{"compound": "monoclinic zirconium titanium carbide Zr2Ti2C3", "space_group": "C2/m, No. 12", "system": "+4.5% [001]/[010] shear strain", "method": "r2SCAN", "average distance from each atom to its closest neighbor [Å]": 2.165, "shortest Zr–neighbor distance in the first coordination shell [Å]": 2.291, "maximum distance from Zr to its first-shell neighbors [Å]": 2.426}
{"compound": "Pt5NiPd4", "space_group": "P4/mmm", "system": "on the lattice of Pt5NiCu4", "method": "PBEsol", "average distance from each atom to its closest neighbor [Å]": 2.605, "mean bond length between the Pd site and its 12 nearest neighbours [Å]": 2.678}
{"compound": "wurtzite gallium antimonide", "system": "in the AlSb lattice", "method": "r2SCAN", "average distance from each atom to its closest neighbor [Å]": 2.674, "mean bond length between the Ga site and its 4 nearest neighbours [Å]": 2.678}
{"compound": "Zr2Ru3In", "space_group": "P4/mmm", "system": "on the lattice of Ta2Ru3In", "method": "r2SCAN", "average distance from each atom to its closest neighbor [Å]": 2.727, "mean bond length between the Zr site and its 8 nearest neighbours [Å]": 2.741}
{"compound": "Au3O4", "space_group": "P21/c", "system": "(001) surface, 8.1 Å film", "method": "r2SCAN", "average distance from each atom to its closest neighbor [Å]": 1.984, "slab thickness between the outermost nuclei [Å]": 7.661, "min. internuclear distance [Å]": 1.934}
{"compound": "CaAg2S2", "space_group": "I41/amd", "system": "on the lattice of SrAg2S2", "method": "HSE06", "average distance from each atom to its closest neighbor [Å]": 2.519, "mean bond length between the Ca site and its 6 nearest neighbours [Å]": 3.043}
{"compound": "tetragonal HfBa2GeO6", "space_group": "P4/mmm, No. 123", "system": "+2% strain along the [100] axis, no transverse cell relaxation", "method": "PBEsol", "average distance from each atom to its closest neighbor [Å]": 2.139, "shortest O–neighbor distance in the first coordination shell [Å]": 1.855, "maximum distance from O to its first-shell neighbors [Å]": 2.081}
{"compound": "Tl3SbS3", "space_group": "Cm", "system": "on the lattice of In3SbS3", "method": "r2SCAN", "average distance from each atom to its closest neighbor [Å]": 2.562, "mean bond length between the Tl site and its 4 nearest neighbours [Å]": 2.651}
{"compound": "rhombohedral GaSbAs2", "space_group": "R-3m, No. 166", "system": "in the GaAlAs2 lattice", "method": "PBEsol", "average distance from each atom to its closest neighbor [Å]": 2.603, "mean bond length between the Sb site and its 6 nearest neighbours [Å]": 2.731}
{"compound": "hexagonal intermetallic MgTiAu2", "space_group": "P63/mmc, No. 194", "system": "in the MgScAu2 lattice", "method": "r2SCAN", "average distance from each atom to its closest neighbor [Å]": 2.767, "mean bond length between the Ti site and its 8 nearest neighbours [Å]": 2.956}
{"compound": "cubic intermetallic LiMnAu2", "space_group": "Fm-3m, No. 225", "system": "++−− spin pattern", "method": "PBEsol", "average distance from each atom to its closest neighbor [Å]": 2.692}
{"compound": "ScRu2Bi", "space_group": "Fm-3m", "system": "(110) surface, 4.5 Å film", "method": "r2SCAN", "average distance from each atom to its closest neighbor [Å]": 2.561, "slab thickness between the outermost nuclei [Å]": 3.178, "min. internuclear distance [Å]": 2.465}
{"compound": "tetragonal intermetallic Hf4PtPd", "space_group": "P4/mmm, No. 123", "system": "+2.4% strain along the [001] axis, no transverse cell relaxation", "method": "r2SCAN", "average distance from each atom to its closest neighbor [Å]": 2.894, "shortest Pd–neighbor distance in the first coordination shell [Å]": 2.905, "maximum distance from Pd to its first-shell neighbors [Å]": 2.905}
{"compound": "rhombohedral dysprosium cesium selenide DyCsSe2", "space_group": "R-3m, No. 166", "system": "in the DyTlSe2 lattice", "method": "PBEsol", "average distance from each atom to its closest neighbor [Å]": 2.920, "mean bond length between the Cs site and its 6 nearest neighbours [Å]": 3.318}
{"compound": "orthorhombic ZnHg4Se4Te", "space_group": "Imm2, No. 44", "system": "(0 1 0)-oriented surface, t_film = 8.7 Å", "method": "r2SCAN", "average distance from each atom to its closest neighbor [Å]": 2.575, "slab thickness between the outermost nuclei [Å]": 7.188, "min. internuclear distance [Å]": 2.466}
{"compound": "BaNi2Si", "space_group": "Pmmn", "system": "(100) surface, 4.0 Å film", "method": "r2SCAN", "average distance from each atom to its closest neighbor [Å]": 2.465, "slab thickness between the outermost nuclei [Å]": 2.732, "min. internuclear distance [Å]": 2.217}